First-principles data

We ran MACE-MPA-0 (machine-learned potential) on CoAuGa<sub>3</sub> in P3m1, #156 and found that its volume of the unit cell is 79.68 Å³, its number of formula units Z is 1 and its volume per atom is 15.94 Å³.
We ran rSCAN on GaTa in Cmmm, #65 and found that its unit cell volume is 65.59 Å³ and its number of atoms in the cell is 4.
When Ga<sub>2</sub>TeS in R3m, #160 is calculated with HSE06, the conventional cell volume (hexagonal axes) is 265.5 Å³ and the number of formula units Z is 3.
When AgHg<sub>2</sub>InTe<sub>2</sub>Se<sub>2</sub> in Fmm2, #42 is calculated with MS0, the unit cell volume is 998.5 Å³ and the number of formula units Z is 4.
We ran PET-OMat-S (machine-learned potential) on Ag3BiTe4 in C2/m and found that its volume of the unit cell is 452.5 Å³, its number of formula units Z is 2 and its volume per atom is 28.28 Å³.
We ran PBEsol on ordered Hf<sub>0.75</sub>Zr<sub>0.25</sub>O<sub>2</sub> in Amm2, #38 and found that its cell volume is 262.6 Å³ and its number of atoms in the cell is 24.
When MgHgS<sub>2</sub> in P3m1, #156 is calculated with LDA, the unit cell volume is 94.30 Å³ and the number of formula units Z is 1.
When Ra<sub>2</sub>ZnTeO<sub>6</sub> in P6<sub>3</sub>mc, #186 is calculated with r2SCAN, the unit-cell volume (Z = 2) is 296.8 Å³ and the volume per atom is 14.84 Å³.
When half-Heusler NdPdBi is calculated with r2SCAN, the volume of the conventional unit cell (Z = 4) is 317.2 Å³.
We ran PET-MAD-S 1.6 (machine-learned potential) on germanium in P4<sub>3</sub>2<sub>1</sub>2, #96 and found that its unit cell volume (12 atoms) is 250.1 Å³ and its volume per atom is 20.85 Å³.
We ran HSE06 on Sc2FeZn4Ge2 in I4/mmm and found that its cell volume V (18 atoms) is 313.0 Å³.
When B1 yttrium monoantimonide is calculated with PBEsol, the volume of the conventional unit cell (Z = 4) is 229.0 Å³.
When KAu<sub>3</sub>S<sub>2</sub> in C2/m, #12 is calculated with PET-MAD-S 1.6 (machine-learned potential), the cell volume V (24 atoms) is 639.2 Å³.
We ran PBEsol on Ni<sub>5</sub>Cu<sub>4</sub>Sn<sub>2</sub>Sb in P3m1, #156 and found that its unit cell volume is 157.8 Å³ and its number of formula units Z is 1.
When ScInSiGeO7 in P1 is calculated with PBEsol, the cell volume is 134.2 Å³ and the number of atoms in the cell is 11.
We ran r2SCAN+rVV10 on BiPaS<sub>4</sub> in Pmc2<sub>1</sub>, #26 and found that its volume of the unit cell is 261.0 Å³, its number of formula units Z is 2 and its volume per atom is 21.75 Å³.